Simulation summary

compound  space group  method  result
monoclinic Si₃O₄  P2, monoclinic  DFT (r2SCAN)  unit-cell volume (Z = 11) 1086 Å³
Ba2RhNbO6  P63/mmc  DFT (r2SCAN)  unit cell volume (Z = 4) 549.6 Å³
SrS  Pm-3m  DFT (r2SCAN)  unit cell volume (Z = 1) 48.70 Å³
hexagonal Cu₄PdEu  P6̄m2, hexagonal  DFT (r2SCAN)  unit-cell volume (Z = 1) 94.74 Å³
cubic Ta₃Sr₄LiO₁₂  Im3̄m, cubic  DFT (PBEsol)  volume of the conventional unit cell 511.3 Å³; number of formula units Z 2
monoclinic Sr₆AsP₂At₃  C2/m, monoclinic  DFT (r2SCAN)  unit cell volume 1754 Å³; number of formula units Z 4
trigonal PtSeTe  P3m1, trigonal  rVV10  cell volume 72.29 Å³; number of atoms in the cell 3; volume per atom 24.10 Å³
Mn16Rh15AuSi16  Cm  DFT (r2SCAN)  unit cell volume (96 atoms) 1345 Å³; volume per atom 14.01 Å³
rhombohedral B₇P₂Bi₃Sb₂  R3m, rhombohedral  DFT (r2SCAN)  cell volume V (hexagonal axes, 42 atoms) 724.7 Å³
monoclinic BiSb₃Se₆  P2₁/m, monoclinic  r2SCAN+rVV10  cell volume V 558.6 Å³; number of atoms in the cell 20; volume per atom 27.93 Å³
cubic AlFe₄Ge₃  Im3̄m, cubic  MACE-MPA-0 (machine-learned potential)  cell volume V 186.1 Å³; number of atoms in the cell 16
hexagonal WZrC₂  P6̄m2, hexagonal  DFT (r2SCAN)  cell volume V 47.12 Å³; number of atoms in the cell 4
tetragonal CdMgGe₂As₄  I4̄, tetragonal  SCAN  unit cell volume 396.8 Å³; number of formula units Z 2
cubic In₄Hg₃CdLa₄Mg₄  P4̄3m, cubic  DFT (PBEsol)  unit-cell volume 404.3 Å³; number of formula units Z 1
rocksalt hafnium carbide  Fm3̄m, cubic  DFT (r2SCAN)  unit cell volume 99.51 Å³; number of formula units Z 4; volume per atom 12.44 Å³
ZnHg3S4  Amm2  BEEF-vdW  conventional cell volume 434.1 Å³; number of atoms in the cell 16
hexagonal CaSrAs₂  P6̄m2, hexagonal  optB88-vdW  conventional cell volume 116.4 Å³; number of formula units Z 1
tetragonal GaAl₂Ru₁₂  I4/m, tetragonal  DFT (r2SCAN)  conventional cell volume 410.8 Å³; number of formula units Z 2
AuCu3Li4  P4/mmm  DFT (PBEsol)  volume of the unit cell (Z = 1) 103.4 Å³; volume per atom 12.93 Å³
orthorhombic Cd₃Se₂Te  Imm2, orthorhombic  hybrid DFT (HSE06)  cell volume V (12 atoms) 371.9 Å³
half-Heusler CoMnTe  -  DFT (PBE)  conventional cell volume (12 atoms) 200.7 Å³; volume per atom 16.72 Å³
cubic FeNi  Pm3̄m, cubic  MACE-MPA-0 (machine-learned potential)  unit-cell volume (Z = 1) 23.49 Å³; volume per atom 11.75 Å³
post-perovskite MgGeO3  Cmcm  rigid-ion Morse (force field)  unit cell volume (Z = 4) 187.9 Å³
hexagonal AlCuZr  P6̄2m, hexagonal  DFT (r2SCAN)  cell volume 148.5 Å³; number of atoms in the cell 9; volume per atom 16.50 Å³